DFT results

r²SCAN+U gives trigonal LiPbNpBr6 [#163] a magnetic moment on the neptunium atom of 3.77 Bohr magnetons.
r2SCAN gives orthorhombic LaNiOs [#74] a magnetic moment on the nickel atom of 0.11 Bohr magnetons.
r2SCAN predicts that rhombohedral Rb2Zn3BeF12 [#166] has a magnetic moment on the zinc atom of 0.21 Bohr magnetons.
r²SCAN+U gives orthorhombic MnCr2IrO8 [#65] a magnetic moment on the manganese atom of 2.72 Bohr magnetons, a magnetic moment on the chromium atom of 2.05 Bohr magnetons and a magnetic moment on the iridium atom of -0.65 Bohr magnetons.
r2SCAN predicts that RbNa4Ag3F12 [Im-3] has a magnetic moment on the silver atom of 0.37 Bohr magnetons and a magnetic moment on the fluorine atom of 0.07 Bohr magnetons.
r2SCAN gives monoclinic Fe2Ni5Pt5 [#12] a magnetic moment on the iron atom of 3.32 Bohr magnetons.
r2SCAN predicts that Ta2WFe [P4/mmm] has a magnetic moment on the tantalum atom of -0.23 Bohr magnetons, a magnetic moment on the tungsten atom of 0.08 Bohr magnetons and a magnetic moment on the iron atom of 1.84 Bohr magnetons.
r2SCAN gives monoclinic Co2Ni2Pt3 [#12] a magnetic moment on the cobalt atom of 2.15 Bohr magnetons and a magnetic moment on the nickel atom of 0.87 Bohr magnetons.
r2SCAN predicts that monoclinic SnV2O6 [#12] has a magnetic moment on the vanadium atom of 0.76 Bohr magnetons.
r2SCAN predicts that trigonal RbK2GdNb2O8 [#164] has a magnetic moment on the gadolinium atom of 6.85 Bohr magnetons.
r²SCAN+rVV10 predicts that NaCu2ZrCl8 [P-1] has a magnetic moment on the copper atom of 0.36 Bohr magnetons.
r2SCAN predicts that orthorhombic V2Mn3Si [#65] has a magnetic moment on the vanadium atom of -1.90 Bohr magnetons and a magnetic moment on the silicon atom of -0.06 Bohr magnetons.
r²SCAN+U+rVV10 gives MoSe2Cl12 [Fdd2] a magnetic moment on the molybdenum atom of 1.42 Bohr magnetons.
r2SCAN predicts that orthorhombic Zr2Mn2In [#65] has a magnetic moment on the zirconium atom of -0.05 Bohr magnetons and a magnetic moment on the manganese atom of 3.77 Bohr magnetons.
r2SCAN predicts that tetragonal Co2PdPt [#129] has a magnetic moment on the palladium atom of 0.31 Bohr magnetons and a magnetic moment on the platinum atom of 0.35 Bohr magnetons.
r2SCAN gives hexagonal Cr4GaGeC2 [#187] a magnetic moment on the gallium atom of 0.09 Bohr magnetons and a magnetic moment on the germanium atom of -0.09 Bohr magnetons.